Simulation summary

1. Ti4Mo3Ir in Pmmm: MACE-MPA-0 (machine-learned potential) unit cell volume 124.5 Å³, number of atoms in the cell 8
2. rhombohedral ZnTlAs3O6 in R3: HSE03 unit cell volume (hexagonal axes) 608.9 Å³, number of atoms in the cell 33
3. cubic Sr4TiTa3O12 in Im-3m: r2SCANh unit cell volume (40 atoms) 510.4 Å³, volume per atom 12.76 Å³
4. orthorhombic UPt2Al2 in Cmme: DFT-r2SCAN unit cell volume 372.4 Å³, number of formula units Z 4, volume per atom 18.62 Å³